Simulation summary

monoclinic Hf3Pd2Al4 (C2/m, monoclinic)
functional: r2SCAN meta-GGA
imaginary part of the dielectric constant due to interband transitions at 3 eV: 12
imaginary part of the dielectric constant due to interband transitions at 5 eV: 11

tetragonal EuNi2Si2 (I4/mmm, tetragonal)
functional: r2SCAN meta-GGA
imaginary part of the dielectric constant due to interband transitions at 0.5 eV: 80
imaginary part of the dielectric constant due to interband transitions at 0.75 eV: 54
imaginary part of the dielectric constant due to interband transitions at 1 eV: 30
imaginary part of the dielectric constant due to interband transitions at 1.25 eV: 18
imaginary part of the dielectric constant due to interband transitions at 1.5 eV: 13
imaginary part of the dielectric constant due to interband transitions at 2 eV: 8.0

tetragonal V3WMn2 (P4/mmm, tetragonal)
functional: r2SCAN meta-GGA
imaginary part of the dielectric constant due to interband transitions at 0.5 eV: 69
imaginary part of the dielectric constant due to interband transitions at 0.75 eV: 37
imaginary part of the dielectric constant due to interband transitions at 1 eV: 40
imaginary part of the dielectric constant due to interband transitions at 1.25 eV: 39
imaginary part of the dielectric constant due to interband transitions at 1.5 eV: 37
imaginary part of the dielectric constant due to interband transitions at 2 eV: 28

Y5Se5S2 (C2/m)
functional: r2SCAN+rVV10
imaginary part of the dielectric constant due to interband transitions at 0.5 eV: 3.8
imaginary part of the dielectric constant due to interband transitions at 0.75 eV: 3.6
imaginary part of the dielectric constant due to interband transitions at 1 eV: 4.1
imaginary part of the dielectric constant due to interband transitions at 1.25 eV: 3.9
imaginary part of the dielectric constant due to interband transitions at 1.5 eV: 2.1
imaginary part of the dielectric constant due to interband transitions at 2 eV: 0.74